Calculated properties

formula  symmetry  method  remark  result  experiment
GaScO3  P6_3cm, No. 185  r²SCAN  -  density 4.96 g/cm3; decomposition energy (negative if stable) 0 meV atom⁻¹; cohesive energy 6.02 eV per atom  -
sulvanite-type NbCu3Te4  -  r²SCAN  -  density 6.23 g/cm3; decomposition energy (negative if stable) -102 meV atom⁻¹; cohesive energy 3.76 eV per atom  -
Pt7Ge4  Imm2  r²SCAN  -  density 15.36 g/cm3; average nearest-neighbor distance ⟨dNN⟩ 2.493 Å; a-axis lattice constant 3.651 Å; unit cell dimension b 14.70 Å; lattice parameter c 6.674 Å; d_avg (Pt site to first-shell neighbours) 2.933 Å  -
Fe2CO2F6  Ima2, No. 46  r²SCAN+rVV10  -  density 3.20 g/cm3; cohesive energy 4.85 eV per atom  -
MnPr2N3  Immm, No. 71  r²SCAN+rVV10  -  density 7.17 g/cm3; decomposition energy (negative if stable) -39 meV atom⁻¹; density of states at the Fermi level 0.03 per eV per atom  -
GeXe15N16H16O48F32  Cm, No. 8  r²SCAN+D4  -  density 3.27 g/cm3; decomposition energy (negative if stable) 166 meV atom⁻¹  -
ordered CaSe0.8Te0.2  I4/m, No. 87  r²SCAN  -  density 3.901 g/cm3; average nearest-neighbor distance ⟨dNN⟩ 2.943 Å; a-axis lattice constant 9.525 Å; lattice parameter c 6.043 Å; average nearest-neighbor distance at the 6-coordinate Ca site 3.016 Å  -
PuS2  P4/nmm, No. 129  r²SCAN  -  density 8.28 g/cm3  PuS2 (phase not stated): density = 7.97 g/cm³ (pycnometry)
CaMnGe2O6  C2/c  r²SCAN  -  density 4.52 g/cm3; decomposition energy (negative if stable) -4 meV atom⁻¹; cohesive energy 5.24 eV per atom  -
amorphous Ta87La7Hf6 oxide  -  r²SCAN+rVV10  a learned potential made the glass  density 7.67 g/cm3  -
amorphous 80.2TiO2-19.8La2O3 (mol%)  -  r²SCAN+rVV10  a learned potential made the glass  density 4.956 g/cm3; elastic modulus 106.205 GPa; average coordination number of the cations 6.468; mean bond length ⟨d⟩ 2.193 Å; energy of formation ΔEf -3.522 eV per atom  -
SnHf3O8  P2, No. 3  r²SCAN  -  density 8.90 g/cm3; decomposition energy (negative if stable) 34 meV atom⁻¹; cohesive energy 7.04 eV per atom  -